DFT results

cesium tungstate (Cs<sub>2</sub>WO<sub>4</sub>) in Pnma, #62 by r2SCAN meta-GGA -> magnetic moment 0.00 μB per formula unit
Sb<sub>4</sub>CoNi<sub>3</sub>O<sub>12</sub> in P-1, #2 by r2SCAN meta-GGA (remark: another spin order may be lower) -> net moment 1.0 μB/formula unit